{"formula": "monoclinic Bi3Te2Se2", "sg": "C2/m, no. 12", "xc": "r2SCAN+rVV10", "N(E_F) with SOC [per eV per atom]": 0.35}
{"formula": "tetragonal CuLi3O3", "sg": "P42/mnm, no. 136", "case": "hole-type charge carriers", "xc": "r2SCAN+SOC", "remark": "The undoped crystal's own electrons and holes change the coefficient by 10 μV/K or more up to 10¹⁸ per cm³ at 900 K, and the second set's often at heavier doping and lower temperature too. Those values hang on the gap, and on giving electrons and holes the same relaxation time. r2SCAN usually makes a gap too narrow; The holes are so heavy that they may hop rather than move in bands, which the calculation assumes", "(S²σ/τ)_max at T = 300 K [×10¹⁰ W/(m K² s)]": 8.6}
{"formula": "orthorhombic Co2Fe2Ti3Li2Ge3", "sg": "Imm2, no. 44", "xc": "r2SCAN+rVV10", "ρ [g/cm^3]": 7.02, "cohesion energy [eV/atom]": 4.56}
{"formula": "hexagonal Mo2Cs3O6F3", "sg": "P63/mmc, no. 194", "xc": "r2SCAN meta-GGA", "1D u_rms(Cs) at 0 K [angstrom]": 0.048, "1D u_rms(Mo) at 0 K [angstrom]": 0.041, "1D u_rms(O) at 0 K [angstrom]": 0.070, "1D u_rms(F) at 0 K [angstrom]": 0.065}